Calculated properties

We ran DFT-r2SCAN on cubic Ba6HfO8 [Fm-3m, cubic] (external pressure of 1 GPa) and found that its lowest optical phonon frequency at Γ (imaginary shown as negative) is 26.52 cm⁻¹, its mean electronic dielectric constant ε_∞ is 3.662, its orientationally averaged refractive index in the long-wavelength limit is 1.913 and its n_e − n_o is 0.000. When NaNCO [R-3] is calculated with DFT-PBEsol, the lowest optical phonon frequency at Γ (imaginary shown as negative) is 57.59 cm⁻¹, the mean electronic dielectric constant ε_∞ is 2.083, the orientationally averaged refractive index in the long-wavelength limit is 1.443 and the n_e − n_o is 0.278. When tetragonal ordered SrIn0.5Ga1.5Ag2 [P-4m2, tetragonal] is calculated with PET-OMAD-S (machine-learned potential), the lowest optical phonon frequency at Γ (imaginary shown as negative) is 47.53 cm⁻¹. We ran DFT-r2SCAN on GdZn2Al2 [I4/mmm] and found that its lowest optical phonon frequency at Γ (imaginary shown as negative) is 91.41 cm⁻¹. When monoclinic CuCdScS3 [Cm, monoclinic] (fixed CuCdGaS3 cell) is calculated with DFT-HSE06, the lowest optical phonon frequency at Γ (imaginary shown as negative) is 42.20 cm⁻¹. We ran PET-OMat-S (machine-learned potential) on orthorhombic WRh [Pmma, orthorhombic] and found that its lowest optical phonon frequency at Γ (imaginary shown as negative) is 87.24 cm⁻¹. When orthorhombic TiRu7 [Fmm2, orthorhombic] is calculated with GFN1-xTB (tight binding), the lowest optical phonon frequency at Γ (imaginary shown as negative) is 79.78 cm⁻¹. We ran PBEsol+D3(BJ) on tetragonal ordered AlP0.25As0.75 [P-4m2, tetragonal] and found that its lowest optical phonon frequency at Γ (imaginary shown as negative) is 79.14 cm⁻¹. When tetragonal GaAl2N3 [I-4m2, tetragonal] is calculated with DFT-PBEsol, the lowest optical phonon frequency at Γ (imaginary shown as negative) is 210.6 cm⁻¹, the directionally averaged lattice thermal conductivity κ_L at 300 K is 118.8 W m-1 K-1, the lattice thermal conductivity perpendicular to the c axis at 300 K is 142.3 W m-1 K-1 and the average lattice thermal conductivity of the isotopically pure crystal at 300 K is 124.3 W m-1 K-1. We ran DFT-r2SCAN on rhombohedral BeCdZn2Te4 [R3m, rhombohedral] and found that its lowest optical phonon frequency at Γ (imaginary shown as negative) is 28.89 cm⁻¹, its mean electronic dielectric constant ε_∞ is 7.549 and its orientationally averaged refractive index in the long-wavelength limit is 2.748. We ran PET-OMAD-S (machine-learned potential) on rhombohedral Ca2Rh3As [R-3m, rhombohedral] and found that its lowest optical phonon frequency at Γ (imaginary shown as negative) is 97.94 cm⁻¹. We ran DFT-r2SCAN on Fe2SnGe [Fm-3m] (on the lattice of Fe2AlGe) and found that its lowest optical phonon frequency at Γ (imaginary shown as negative) is 241.5 cm⁻¹.